Computed values

| Compound | Space group | Method | Remark | Result |
|---|---|---|---|---|
| Ir4CuPd5 | P2/m, monoclinic | PET-MAD-S 1.6 (machine-learned potential) | - | heat of formation 0.00 eV/atom |
| Ti5MoBi2 | I4/mmm, tetragonal | r2SCAN meta-GGA | - | orbital-resolved DOS at E_F for Ti 3d (eV⁻¹ per Ti atom) 1.20; orbital-resolved DOS at E_F for Mo 4d (eV⁻¹ per Mo atom) 0.33; orbital-resolved DOS at E_F for Bi 6s (eV⁻¹ per Bi atom) 0.030; orbital-resolved DOS at E_F for Bi 6p (eV⁻¹ per Bi atom) 0.14 |
| CuAu8In2 | Immm, orthorhombic | r2SCAN meta-GGA | - | worst-axis ρ_0λ 11.2 ×10⁻¹⁶ Ω m² |
| Zr3RhPt2Zn3 | P-62m | r2SCAN meta-GGA | - | electric field gradient V_zz at Zn 2.63 ×10²¹ V/m²; EFG asymmetry parameter η at the Zn site 0.00; magnitude of e²qQ/h at the Zn site 7.77 MHz; frequency of the uppermost Zn NQR line 2.33 MHz |
| La3CuNi | Cmcm, orthorhombic | DFT (PBEsol) | - | density of states within about 0.4 eV of the Fermi energy 1.134 states/eV per atom; maximum zone-centre phonon frequency ω_max of the modelled cell 125.4 cm-1 |
| FeZn6 | Fm-3m, cubic | r2SCAN meta-GGA | - | heat of formation 0.01 eV/atom |
| Li3FeIn2O6 | C2/m, monoclinic | HSE06 hybrid DFT | - | calculated E_g^dir 3.70 eV |
| C16H14F3N3O3 | P-1, triclinic | r²SCAN+rVV10 | - | H–O nearest-neighbor distance 0.99 angstrom; C–H nearest-neighbor distance 1.08 angstrom; C–O nearest-neighbor distance 1.22 angstrom; C–F nearest-neighbor distance 1.34 angstrom; C–N nearest-neighbor distance 1.36 angstrom; C–C nearest-neighbor distance 1.38 angstrom |
| CdZnS2 | Pmc2_1, orthorhombic | r²SCAN+rVV10 | - | ρ 4.56 g/cm³; E_hull (compound itself excluded from the hull) 12 meV/atom; cohesive energy E_c 3.15 eV/atom |
| La6HfSc2 | Immm, orthorhombic | PET-OMat-S (machine-learned potential) | - | speed of sound (shear waves, polycrystal) 1.558 km/s; Debye temperature from elastic wave velocities 162.8 K |
| Mn2VAl | P4/mmm | r2SCAN meta-GGA | - | calculated bandgap energy 0.00 eV |
| β-TeO3(01-12)/tetragonal ZrO2(001) heterointerface | - | r²SCAN+rVV10 with HSE06 band edges | - | ΔE_v (TeO3 relative to ZrO2) -0.66 eV; ΔE_c (TeO3 relative to ZrO2) -3.20 eV |
| ThV2Si2C | P4/mmm, tetragonal | r2SCAN meta-GGA | - | interband ε_2 averaged over 800–2500 nm 35 |
| CsLiHgTe2 | Cmme | r2SCAN meta-GGA | doubtful | hole eff. mass (directional harmonic avg.) 1.335 m0 |
| Ta3NbRe2 | P4/mmm, tetragonal | HSE06 hybrid DFT | - | calculated bandgap energy 0.00 eV |
| CaMn2(P2O7)2 | P1, triclinic | r²SCAN+U and HSE06 | - | ε_inf 3.04; ε_0 − ε_∞ 4.48; optical index n 1.74; linear birefringence 0.175; below-bandgap Fresnel reflectance 0.074; electronic polarizability α_e 24.6 Å³ per formula unit |